DFT results

Q: What does GGA-PBEsol give for ordered Sn₀.₃₇₅Ge₀.₃₇₅Si₀.₂₅ (#160)?
A: The minimum optical phonon frequency ω_min at the Γ point (imaginary modes negative) is 31.79 cm^-1.

Q: What does HSE give for Ni₂AuZn intermetallic (#65)?
A: The minimum optical phonon frequency ω_min at the Γ point (imaginary modes negative) is 50.26 cm^-1.

Task: estimate the GGA-PBEsol result for β-H₃RbSi.
Answer: minimum optical phonon frequency ω_min at the Γ point (imaginary modes negative) 48.96 cm^-1, average high-frequency dielectric constant 3.985 and orientationally averaged refractive index in the long-wavelength limit 1.996

Task: estimate the r2SCAN+D3(BJ) result for CaSnF₆ (calcium tin fluoride) (#149).
Answer: minimum optical phonon frequency ω_min at the Γ point (imaginary modes negative) 81.10 cm^-1, average high-frequency dielectric constant 2.054, orientationally averaged refractive index in the long-wavelength limit 1.433 and ne − no 0.020

Task: estimate the SevenNet-l3i5+D3(BJ) (machine-learned potential) result for LiAuO2 (C2/m).
Answer: minimum optical phonon frequency ω_min at the Γ point (imaginary modes negative) -119.2 cm^-1

Q: What does GGA-PBEsol give for CGe₃Si₂Sn₂ (#38) (under 6 GPa pressure)?
A: The minimum optical phonon frequency ω_min at the Γ point (imaginary modes negative) is 24.91 cm^-1.

Q: What does GGA-PBEsol give for Pd₃In intermetallic (#221) (uniaxially strained by -0.8% along [110])?
A: The minimum optical phonon frequency ω_min at the Γ point (imaginary modes negative) is 123.9 cm^-1.

Q: What does r²SCAN give for HSY (#194) (ε_biax = +2% in the (11-20) plane, all other strains zero)?
A: The minimum optical phonon frequency ω_min at the Γ point (imaginary modes negative) is 113.3 cm^-1.

Q: What does GGA-PBEsol give for CaLaPdZn₂ intermetallic (#44) (ε_biax = +2.4% in the (100) plane, all other strains zero)?
A: The minimum optical phonon frequency ω_min at the Γ point (imaginary modes negative) is 72.30 cm^-1.

Task: estimate the r²SCAN result for hexagonal B₂Hf (uniaxially strained by -3% along [11-20]).
Answer: minimum optical phonon frequency ω_min at the Γ point (imaginary modes negative) 439.4 cm^-1

Q: What does MACE-MPA-0+D3(BJ) (machine-learned potential) give for Pb2Hg2S3Se (R3m)?
A: The minimum optical phonon frequency ω_min at the Γ point (imaginary modes negative) is -30.67 cm^-1.

Q: What does r²SCAN give for AsF₆LiRb₂ (#225) (remark: doubtful: two programs disagree under PBEsol)?
A: The minimum optical phonon frequency ω_min at the Γ point (imaginary modes negative) is -137.3 cm^-1.

Q: What does r²SCAN give for C15 Cr2Zr (Fd-3m)?
A: The minimum optical phonon frequency ω_min at the Γ point (imaginary modes negative) is 186.3 cm^-1.

Q: What does GGA-PBEsol give for TaNb₂Cr₂Mo intermetallic (#65) ((010)-plane biaxial strain: +1.2%)?
A: The minimum optical phonon frequency ω_min at the Γ point (imaginary modes negative) is 62.06 cm^-1.

Task: estimate the HSEsol result for SSiY₂ (#123) (in the Y₂SiSe lattice).
Answer: minimum optical phonon frequency ω_min at the Γ point (imaginary modes negative) 108.1 cm^-1

Q: What does r²SCAN give for KBeAs (P-6m2) (on the lattice of KBeP)?
A: The minimum optical phonon frequency ω_min at the Γ point (imaginary modes negative) is 119.2 cm^-1.

Q: What does HSE give for Al₃GaP₃Sb (#8) (uniaxial [010] strain of -3%, laterally clamped)?
A: The minimum optical phonon frequency ω_min at the Γ point (imaginary modes negative) is 61.21 cm^-1.

Task: estimate the MACE-MPA-0+D3(BJ) (machine-learned potential) result for SnHfO₄ (tin hafnium oxide) (#47).
Answer: minimum optical phonon frequency ω_min at the Γ point (imaginary modes negative) 60.11 cm^-1

Task: estimate the PET-OMat-S (machine-learned potential) result for Hg₂Mn₅S₆Se (#44) (remark: not the ground state).
Answer: minimum optical phonon frequency ω_min at the Γ point (imaginary modes negative) 17.88 cm^-1

Q: What does GGA-PBEsol give for Ba₄CuPdO₆ (barium copper palladium oxide) (#12)?
A: The minimum optical phonon frequency ω_min at the Γ point (imaginary modes negative) is 85.34 cm^-1.

Task: estimate the HSE result for MgNbAl₄ intermetallic (#216).
Answer: minimum optical phonon frequency ω_min at the Γ point (imaginary modes negative) 93.86 cm^-1

Task: estimate the HSE result for Mg₃Rh₂PdIn₃ intermetallic (#189).
Answer: minimum optical phonon frequency ω_min at the Γ point (imaginary modes negative) 82.75 cm^-1

Q: What does PET-OMAD-S+D3(BJ) (machine-learned potential) give for N₄Si₂SrZn (#82)?
A: The minimum optical phonon frequency ω_min at the Γ point (imaginary modes negative) is 158.1 cm^-1, the average lattice thermal conductivity at room temperature is 4.798 W/m·K, the lattice thermal conductivity κ⊥ (normal to c) at room temperature is 5.379 W/m·K, the lattice contribution to the c-axis thermal conductivity at room temperature is 3.636 W/m·K and the Tr(κL)/3 at room temperature with zero isotopic mass variance is 4.845 W/m·K.

Q: What does r2SCAN+rVV10 give for HfSe₃TeZr (#156) ((0001)-plane biaxial strain: -1%)?
A: The minimum optical phonon frequency ω_min at the Γ point (imaginary modes negative) is 22.93 cm^-1.